Simulation summary

According to DFT (r2SCAN), Ge1 O5 Sr3 (I4cm) has a largest acousto-optic figure of merit for longitudinal sound of 0.77 10⁻¹⁵ s³/kg, a largest Brillouin figure n⁷p²/ρv of 37.9 10⁻⁹ m² s/kg, a change of the mean refractive index with pressure of 3.26 10⁻³ per GPa and a largest stress-optic coefficient of 3.29 per TPa.

According to r2SCAN+rVV10, Ca1 O6 Sr2 W1 (P21/c) has a largest acousto-optic figure of merit for longitudinal sound of 0.68 10⁻¹⁵ s³/kg, a largest Brillouin figure n⁷p²/ρv of 45.8 10⁻⁹ m² s/kg, a change of the mean refractive index with pressure of 1.97 10⁻³ per GPa and a largest stress-optic coefficient of 3.39 per TPa.